Simulation summary

With SevenNet-l3i5 (machine-learned potential), we obtain for ordered NbW<sub>0.8</sub>Mo<sub>0.2</sub> (space group P4/mmm) a bulk elastic modulus of 244 GPa.

Calculations on Al<sub>Ta</sub> (site 1 of 2) in 4Hb-tantalum(IV) selenide (space group P6<sub>3</sub>/mmc) (substituted fraction x = 1/12) with SCAN+rVV10 yield an average DOS within approximately ±0.4 eV of the Fermi level of 0.505 states/eV per atom.

Calculations on SrSb<sub>2</sub>O<sub>6</sub> (strontium metaantimonate) (space group P6<sub>3</sub>/mcm) with DFT-r2SCAN yield a mean Bader atomic volume of strontium of 18.3 Å³, a mean Bader atomic volume of antimony of 9.1 Å³ and a mean Bader atomic volume of oxygen of 15.8 Å³.

With DFT-r2SCAN, we obtain for Cu<sub>3</sub>PtHf<sub>2</sub> (space group P4mm) a position of the reflectivity dip of 400 nm and a R at the reflectance dip of 44 %.